Calculated properties

wurtzite gallium arsenide [P63mc], vanadium incorporated on the Ga sublattice / r2SCAN with HSE06 band edges / emission width at 300 K (hole capture at charge -1): 0.20 eV
Ca4MnFe3O10 [P21/c] / r2SCAN+U / net moment: 0.0 μB/atom
Sc4Nb4F27 [P-1], (001) surface / r2SCAN meta-GGA / surface ionization energy: 4.5 eV
Zr2TiInO [P4/mmm] / r2SCAN meta-GGA / site moments (Zr): 0.17 μB / site moments (Ti): 0.08 μB
K2ThRe2N6 [C2/m] / r2SCAN shifted to the HSE06 gap / refractive index at long wavelengths: 2.34 / electronic permittivity: 5.49 / refractive index at 589 nm: 2.50 / birefringence at long wavelengths: 0.385 / birefringence at 589 nm: 0.474 / onset of direct absorption at 1 per μm: 2.84 eV
Pd6GaSn2 [P-62m] / r2SCAN meta-GGA / permittivity at 633 nm (ε1): 7.0 / permittivity at 633 nm (ε2): 22
Ba5Al2Ge7 [C2/m] / r2SCAN meta-GGA / shear modulus: 27.8 GPa / Young's modulus: 68.1 GPa / Poisson ratio: 0.22 / density: 5.08 g/cm³ / hydrostatic bulk modulus: 40.8 GPa / universal anisotropy index: 0.04
chervetite (lead pyrovanadate) / HSE06 hybrid DFT / calculated least direct gap: 4.09 eV / calculated band gap with spin-orbit coupling: 3.97 eV / calculated least direct gap with spin-orbit coupling: 3.98 eV
MoPt3 [Pmmn], (100) in-plane biaxial strain of +1.6% / r2SCAN meta-GGA / volume: 15 Å³/atom
Pd5As3 [C2/c] / r2SCAN+rVV10 / calculated band gap: 0.0 eV; vs expt.: Pd5As3 (phase not stated): band gap 0 eV (a metal, no gap)
Na on top of β-Ga2O3(001) / r2SCAN meta-GGA / interface energy: -2.22 J/m²
NiHfCl6 [P-31c], temp. 300 K / r2SCAN+U+rVV10 / median speed (heat carriers along the worst direction): 1.2 km/s / median lifetime (heat carriers along the worst direction): 16 ps